Calculated properties

compound	symmetry	case	functional	S at carrier concentration 1e+18 cm⁻³ and T = 300 K [μV/K]	S at carrier concentration 1e+19 cm⁻³ and T = 300 K [μV/K]	S at carrier concentration 1e+20 cm⁻³ and T = 300 K [μV/K]	S at carrier concentration 1e+21 cm⁻³ and T = 300 K [μV/K]
Na3AgS2	Ibam	holes	r2SCAN+SOC	636	439	248	94
SbB2O4F	P32, No. 145	electrons	HSE06+SOC	-666	-468	-273	-99